When tetragonal La₂Ir₃CuSb₄ (P4̄m2) is calculated with r²SCAN, the electron occupation of the 5d subshell per lanthanum atom is 2.2, the centre of gravity of the occupied La 5d states with respect to the Fermi energy is -2.55 eV, the electron occupation of the 4f subshell per lanthanum atom is 0.2, the centre of gravity of the occupied La 4f states with respect to the Fermi energy is -1.65 eV, the electron occupation of the 5d subshell per iridium atom is 8.2 and the centre of gravity of the occupied Ir 5d states with respect to the Fermi energy is -2.86 eV.